Simulation summary

Formula & Space group & System & Theory & Remark & Net magnetic moment [μB per atom] \\
\hline
ordered TiMnCoGe0.5Si0.5 & P-4m2 & - & DFT-r2SCAN & - & 0.0 \\
MnO3Ti-II & - & at 2.5 GPa & LDA+U & - & 0.0 \\
BaF8O2V2 & I-42d & - & DFT-HSE06 & - & 0.0 \\
F6MnTi & P-1 & -3% biaxial strain in the (010) plane, other dimensions held & DFT-r2SCAN & - & 0.0 \\
BiY2 & P4/nmm & - & r2SCAN+rVV10 & the magnetic order is undecided & 0.1 \\
Ti4FePd3 & P4/mmm & - & DFT-r2SCAN & - & 0.0 \\
CaMgCo2Si2 & P-3m1 & - & PBEsol+SOC & - & 0.1 \\
In4Se3 & Pnnm & - & r2SCAN+rVV10 & - & 0.0 \\
F3OTc & P2_12_12_1 & - & DFT-r2SCAN & - & 0.0 \\
HfFeSi3 & Cmmm & - & DFT-r2SCAN & - & 0.0 \\
GaNi6Rh & C2/m & - & DFT-r2SCAN & - & 0.5 \\
Cl4KTi & C2/c & - & r2SCAN+U+rVV10 & - & 0.2 \\